double perovskite Ba₂MgWO₆ (space group Fm3̄m, #225), p-type transport / HSE06 + SOC / 300 K Seebeck coefficient when doped to 1e+18 carriers per cubic centimeter 753 uV/K / 300 K Seebeck coefficient when doped to 1e+19 carriers per cubic centimeter 555 uV/K / 300 K Seebeck coefficient when doped to 1e+20 carriers per cubic centimeter 358 uV/K / 300 K Seebeck coefficient when doped to 1e+21 carriers per cubic centimeter 171 uV/K
Sn6SSe3Te2 (space group P3m1) / PET-OMAD-S (machine-learned potential) (remark: without LO-TO splitting) / ω_max(Γ) 190 cm⁻¹
ScNiSi (space group Pnma, #62) / r²SCAN / Ni–Si nearest-neighbor distance 2.33 Å / Sc–Ni nearest-neighbor distance 2.74 Å
PbSb₂Te₄ (space group R3̄m, #166) / r2SCAN+rVV10 / ΔEf -0.23 eV per atom
Hg₂Zn₃S₅ (space group R3m, #160) / Stillinger-Weber (force field) / cell volume per atom 21.8 Å³/atom
WMoSeS₃ (space group P3m1, #156) / r2SCAN+rVV10 / 5d-projected electron count per W site in the occupied bands 5.0 / VBM-referenced center of mass of the occupied W 5d partial DOS -3.47 eV / 4d-projected electron count per Mo site in the occupied bands 5.1 / VBM-referenced center of mass of the occupied Mo 4d partial DOS -3.82 eV / 4p-projected electron count per Se site in the occupied bands 4.2 / VBM-referenced center of mass of the occupied Se 4p partial DOS -3.52 eV
NaSCN (space group Pnma, #62), (211) slab / r2SCAN+rVV10 / surface energy γ 0.28 J/m2
Mg₂Si₂AsP₃ (space group C2, #5), silicon vacancy / r2SCAN with HSE06 band edges (remark: further charges may be stable) / unpaired-spin count for q = +2 0.00 / unpaired-spin count for q = +1 1 / unpaired-spin count for q = 0 0.00 / unpaired-spin count for q = -2 0.00
Sn3S4Se2 (space group C2/m) / PET-MAD-S 1.6+D3(BJ) (machine-learned potential) / bulk elastic modulus 37 GPa
Ccce AuSn4(001) on Pmc21 ScAlN2(100) [wurtzite (11-20)] / r2SCAN+rVV10 with HSE06 band edges (remark: this method failed a lab check: a barrier's change between two metals on one substrate) / n-type SBH 2.45 eV / p-type SBH 1.76 eV
Ca₅Ge₃O₁₁ (space group P1̄, #2), calcium vacancy, 2i site at (0.0, 0.03, 0.24) / r2SCAN with HSE06 band edges / unpaired-spin count for q = +3 1 / unpaired-spin count for q = +2 2 / unpaired-spin count for q = -1 1 / unpaired-spin count for q = -2 0.00
P6₃/mmc Zr(101̄1) grown on R3̄m NaLuS₂(0001), lattice match 2 / r2SCAN+rVV10 (remark: this method failed a lab check: work of separation) / work of separation 0.517 J/m2